Simulation summary

When CrMnGaN (P-3m1) is calculated with r²SCAN+SOC, the MCA constant is 0.35 MJ/m³ and the magnetocrystalline energy is 0.052 meV per magnetic atom.

When MnSn2I6 (P-31m) is calculated with r²SCAN+SOC, the MCA constant is -0.025 MJ/m³ and the magnetocrystalline energy is -0.054 meV per magnetic atom.

When CrZrF6 (I4/mmm) is calculated with r²SCAN+SOC, the MCA constant is 0.58 MJ/m³ and the magnetocrystalline energy is 0.51 meV per magnetic atom.

We ran r²SCAN+SOC on Fe3Co4Ge (P4/mmm) and found that its MCA constant is -0.072 MJ/m³, its magnetocrystalline energy is -0.0060 meV per magnetic atom and its spin magnetization is 1.99 T.

We ran r²SCAN+SOC on Mn2PdCuSb2 (R3m) and found that its MCA constant is 0.22 MJ/m³, its magnetocrystalline energy is 0.081 meV per magnetic atom, its μ₀H_K is 0.62 T, its hardness parameter κ is 0.58, its upper limit of the energy product is 163 kJ/m³ and its spin magnetization is 0.90 T.

We ran r²SCAN+SOC on Sc2HfCo3 (P-3m1) and found that its MCA constant is 0.90 MJ/m³, its magnetocrystalline energy is 0.18 meV per magnetic atom and its spin magnetization is 0.16 T.

When Mn2Ir6B (Fm-3m) is calculated with r²SCAN+SOC, the MCA constant is -18.5 MJ/m³ and the magnetocrystalline energy is -7.1 meV per magnetic atom.

We ran r²SCAN+SOC on RbLuMnTe3 (Cmcm) and found that its MCA constant is 0.17 MJ/m³ and its magnetocrystalline energy is 0.21 meV per magnetic atom.

When LaFeGa6 (P4/mmm) is calculated with r²SCAN+SOC, the MCA constant is -0.43 MJ/m³ and the magnetocrystalline energy is -0.40 meV per magnetic atom.

We ran r²SCAN+SOC on Mn2Au5 (C2/m) and found that its MCA constant is 1.38 MJ/m³ and its magnetocrystalline energy is 0.51 meV per magnetic atom.

We ran r²SCAN+SOC on Fe2NiPdN (P4/mmm) and found that its MCA constant is 1.25 MJ/m³, its magnetocrystalline energy is 0.22 meV per magnetic atom, its μ₀H_K is 2.3 T, its hardness parameter κ is 0.91, its upper limit of the energy product is 380 kJ/m³ and its spin magnetization is 1.38 T.

We ran r²SCAN+SOC on SnVCl6 (P-31c) and found that its MCA constant is 0.016 MJ/m³ and its magnetocrystalline energy is 0.020 meV per magnetic atom.

When Co2NiPd6 (C2/m) is calculated with r²SCAN+SOC, the MCA constant is 2.08 MJ/m³, the magnetocrystalline energy is 0.54 meV per magnetic atom, the μ₀H_K is 7.8 T, the hardness parameter κ is 2.40, the upper limit of the energy product is 90 kJ/m³ and the spin magnetization is 0.67 T.

We ran r²SCAN+SOC on W2CoIr5 (Amm2) and found that its MCA constant is 1.70 MJ/m³ and its magnetocrystalline energy is 1.2 meV per magnetic atom.

When LaMg3Co8 (R3m) is calculated with r²SCAN+SOC, the MCA constant is 0.98 MJ/m³, the magnetocrystalline energy is 0.13 meV per magnetic atom, the μ₀H_K is 3.1 T, the hardness parameter κ is 1.38, the upper limit of the energy product is 129 kJ/m³ and the spin magnetization is 0.81 T.

When TaV2Fe3 (P4/mmm) is calculated with r²SCAN+SOC, the MCA constant is -0.37 MJ/m³ and the spin magnetization is 0.43 T.

When YMnNiSi2 (I-4m2) is calculated with r²SCAN+SOC, the MCA constant is -0.50 MJ/m³, the magnetocrystalline energy is -0.25 meV per magnetic atom and the spin magnetization is 0.58 T.

When CoPd3Cu2 (P4/mmm) is calculated with r²SCAN+SOC, the MCA constant is 1.02 MJ/m³ and the magnetocrystalline energy is 0.50 meV per magnetic atom.

When V3Mo2Fe (P4/mmm) is calculated with r²SCAN+SOC, the MCA constant is -0.43 MJ/m³.

We ran r²SCAN+SOC on Mn2TeSe2 (Immm) and found that its MCA constant is 2.16 MJ/m³, its magnetocrystalline energy is 0.80 meV per magnetic atom, its μ₀H_K is 6.9 T, its hardness parameter κ is 2.09, its upper limit of the energy product is 124 kJ/m³ and its spin magnetization is 0.79 T.

We ran r²SCAN+SOC on NaCr2Cl6 (C2/m) and found that its MCA constant is 0.054 MJ/m³, its magnetocrystalline energy is 0.035 meV per magnetic atom and its spin magnetization is 0.39 T.

We ran r²SCAN+SOC on Nb2FeAu (P4/mmm) and found that its MCA constant is 0.84 MJ/m³ and its magnetocrystalline energy is 0.34 meV per magnetic atom.

We ran r²SCAN+SOC on ScFe2Pd9 (P4/mmm) and found that its MCA constant is -0.077 MJ/m³, its magnetocrystalline energy is -0.043 meV per magnetic atom and its spin magnetization is 0.57 T.

We ran r²SCAN+SOC on Sr2Ag3RuO6 (C2/m) and found that its MCA constant is 0.036 MJ/m³ and its magnetocrystalline energy is 0.045 meV per magnetic atom.